Calculated properties

PET-OMat-S (machine-learned potential) gives MnPdGa2 (space group No. 123) a cell volume of 56.81 Å³ and a number of formula units Z of 1.

r2SCAN gives Cu3BiSe4 (space group No. 12) a unit cell volume of 328.7 Å³ and a number of formula units Z of 2.

Stillinger-Weber (force field) gives ordered ZnS0.5Se0.5 (space group No. 156) a unit cell volume of 342.0 Å³ and a number of atoms in the cell of 16.

r2SCAN gives RaAs8 (space group No. 2) a cell volume V of 499.0 Å³ and a number of formula units Z of 2.

r2SCAN predicts that Sr4HgTl3 (space group No. 139) has a unit cell volume of 529.4 Å³, a number of atoms in the cell of 16 and a volume per atom of 33.09 Å³.

r2SCAN predicts that YbCuBi (space group No. 186) has a unit cell volume of 138.7 Å³ and a number of formula units Z of 2.

MS-PBEl gives Cd3Ir2Ag (space group No. 123) a volume of the conventional unit cell of 102.4 Å³ and a number of atoms in the cell of 6.

r2SCAN gives Li2VO3(OH) (space group No. 31) a unit cell volume (16 atoms) of 172.6 Å³.

r2SCAN gives Cu16Zn7CrSn8Se24S8 (space group No. 1) a cell volume V of 1426 Å³ and a number of formula units Z of 1.

r²SCAN+U predicts that MnMoBO4 (space group Pnma) has a unit cell volume of 289.0 Å³, a number of formula units Z of 4 and a volume per atom of 10.32 Å³.

r2SCAN predicts that Ba4Zn3AgGe4 (space group No. 121) has a volume of the unit cell (Z = 2) of 646.2 Å³.

HSE12s predicts that Mg2Rh3In (space group Cmmm) has a cell volume V (Z = 2) of 181.5 Å³ and a volume per atom of 15.12 Å³.

AM05 predicts that Li4HgN2 (space group No. 166) has a cell volume (hexagonal axes, 21 atoms) of 233.7 Å³.

r²SCAN+rVV10 predicts that CoSbS (space group No. 198) has a conventional cell volume of 196.1 Å³ and a number of atoms in the cell of 12.

r2SCAN gives Ta3W3Re2C5N3 (space group No. 25) a unit cell volume (16 atoms) of 166.9 Å³.

PBEsol gives MgGaAlSe3Te (space group No. 1) a cell volume of 187.0 Å³ and a number of atoms in the cell of 7.

r²SCANh gives Mg3Cd2S5 (space group C2) a volume of the conventional unit cell of 472.2 Å³ and a number of atoms in the cell of 20.

r2SCAN predicts that Zn3Ge5As8 (space group No. 81) has a unit cell volume of 374.9 Å³ and a number of atoms in the cell of 16.

HSE06 predicts that Lu4V3IrB16 (space group No. 6) has a conventional cell volume (Z = 1) of 234.5 Å³.

r²SCAN+rVV10 gives Ra2HgBi2 (space group No. 139) a unit-cell volume of 490.0 Å³ and a number of atoms in the cell of 10.

MACE-MPA-0 (machine-learned potential) gives SrSc2HfO6 (space group R32) a unit cell volume (hexagonal axes) of 386.7 Å³, a number of atoms in the cell of 30 and a volume per atom of 12.89 Å³.

rev-vdW-DF2 predicts that Ga2AlInSe2S2 (space group No. 8) has a conventional cell volume of 392.3 Å³ and a number of formula units Z of 2.

LDA gives ZrIrPdAl (space group F-43m) a unit-cell volume (Z = 4) of 249.8 Å³.

BEEF-vdW gives ordered ZrSe1.75S0.25 (space group No. 8) a unit cell volume of 668.7 Å³, a number of atoms in the cell of 24 and a volume per atom of 27.86 Å³.